First-principles data

We ran r2SCAN+U+rVV10 on Ca2Ni3O8 (C2/m) and found that its minimum energy separation to the next conduction band for states near the CBM is 0.19 eV, its electron effective mass in the lightest direction is 1.00 m0, its electron effective mass in the heaviest direction is 14.39 m0, its energy of the lowest opposite-spin conduction state above the conduction band minimum is 0.00 eV, its vertical energy gap from the conduction band edge to the next band up is 0.39 eV and its smallest separation ΔE_min to the next band for near-edge hole states is 0.17 eV.